First-principles data

With r2SCAN+rVV10, we obtain for O5PSb in C2/c a conventional cell volume of 344.1 Å³ and a number of atoms in the cell of 28.
Calculations on Ta8ZrNb3 in C2/m with HSE06 yield a cell volume of 441.5 Å³ and a number of formula units Z of 2.
Calculations on CoNiRu in I4mm with PBEsol yield a unit cell volume of 68.16 Å³ and a number of atoms in the cell of 6.
With r2SCAN+D4, we obtain for TmAu3 in Pmmn a cell volume of 151.5 Å³ and a number of formula units Z of 2.
With r2SCAN+D4, we obtain for As2Na2OTi2 in I4/mmm a unit cell volume (14 atoms) of 249.3 Å³.
With r2SCAN+rVV10, we obtain for zinc-blende GaN in F-43m a unit cell volume (8 atoms) of 90.40 Å³.
Calculations on CIr2W2 in P63/mmc with r2SCAN yield a unit cell volume of 131.2 Å³ and a number of atoms in the cell of 10.
With HSE06, we obtain for CaSc2O4 in Pnma a volume of the unit cell (Z = 4) of 328.4 Å³ and a volume per atom of 11.73 Å³.
With r2SCAN, we obtain for Mo2Ta in Cmme a unit cell volume (Z = 4) of 196.4 Å³.
Calculations on CuGe2Pt in Pnnm with PBE yield a cell volume (Z = 2) of 135.3 Å³.
With r2SCAN, we obtain for C6Mn21V2 in P1 a cell volume of 307.4 Å³, a number of atoms in the cell of 29 and a volume per atom of 10.60 Å³.
With r2SCAN, we obtain for AgMn2Se4 in Fd-3m a volume of the unit cell (56 atoms) of 1244 Å³.
Calculations on CsCl-type strontium monoxide with r2SCAN yield a unit cell volume (2 atoms) of 29.88 Å³ and a volume per atom of 14.94 Å³.
Calculations on Se4SiZn2 in I-42m with HSE06 yield a unit cell volume of 340.5 Å³ and a number of atoms in the cell of 14.
With HSE06, we obtain for Cd3Ir4Si in I4/mmm a volume of the unit cell of 247.7 Å³ and a number of formula units Z of 2.
Calculations on Sr2SiO4 in I4/mmm with r2SCAN yield a unit cell volume (14 atoms) of 168.0 Å³.
Calculations on fcc scandium with r2SCAN yield a volume of the conventional unit cell (4 atoms) of 100.6 Å³.
With r2SCAN, we obtain for AuMg4Zn3 in R-3m a cell volume V (hexagonal axes) of 415.7 Å³ and a number of atoms in the cell of 24.
Calculations on V6RhPd in Pm-3 with PBEsol yield a unit-cell volume of 106.0 Å³ and a number of formula units Z of 1.
With r2SCAN+D4, we obtain for AuSbSe in Pca21 a conventional cell volume of 316.9 Å³, a number of formula units Z of 4 and a volume per atom of 26.41 Å³.
Calculations on GeNi2Y in P63/mmc with PBEsol yield a cell volume of 126.4 Å³, a number of atoms in the cell of 8 and a volume per atom of 15.79 Å³.
Calculations on Mg3PN in Pm-3m with r2SCAN yield a cell volume V (Z = 1) of 71.55 Å³.
Calculations on GeS4Sc6Sn in C2/m with r2SCAN+D3(BJ)-ATM yield a unit-cell volume (24 atoms) of 460.5 Å³.
With PBEsol, we obtain for MnNi6Pt5 in P4/mmm a unit cell volume of 151.6 Å³ and a number of formula units Z of 1.